formula; space group; case; functional; remark; result
PdHfSi; P-6m2; -; r2SCAN; -; "density of states within about 0.4 eV of the Fermi level 0.364 states/eV per atom; Drude plasma energy (mean over directions) 4.789 eV; Drude plasma energy (in the basal plane) 4.004 eV; Drude plasma energy (along c) 6.061 eV; resistivity times mean free path, ρλ (mean over directions) 14.47 10⁻¹⁶ Ω m²; resistivity times mean free path, ρλ (in the basal plane) 19.13 10⁻¹⁶ Ω m²"
RaCoTeO6; P312; neutral Ne interstitial, 27-atom cell; r2SCAN; -; "density of states within about 0.4 eV of the Fermi level 0.308 states/eV per atom; spin polarisation near the Fermi level -97.82 %; net spin moment of the cell 2.999 μB; largest spin moment on one atom 0.716 μB"
AlB2-type Ga2Ba; -; -; MS-B86bl; -; density of states within about 0.4 eV of the Fermi level 0.598 states/eV per atom
Ni8Zr3Mg; Cm; neutral magnesium antisite on the nickel site (site 4 of 4), 36 atoms/cell; PBEsol; doubtful: it relaxed to a cell whose proportions differ from the given one's by over 8%; density of states within about 0.4 eV of the Fermi level 0.777 states/eV per atom
LaAuZnAs2; P3m1; -; r2SCAN; -; density of states within about 0.4 eV of the Fermi level 0.082 states/eV per atom
Zn2NiRh4Hf; P4/mmm; neutral zinc antisite on the rhodium site, 32 atoms/cell; PBEsol; -; "density of states within about 0.4 eV of the Fermi level 0.738 states/eV per atom; spin polarisation near the Fermi level -25.58 %; net spin moment of the cell 5.125 μB; largest spin moment on one atom 0.730 μB"
Y5Rh2Ag; Fmmm; -; HSE12s; -; density of states within about 0.4 eV of the Fermi level 0.747 states/eV per atom
Sn2Zr4CN; P-3m1; -; HISS; -; density of states within about 0.4 eV of the Fermi level 0.316 states/eV per atom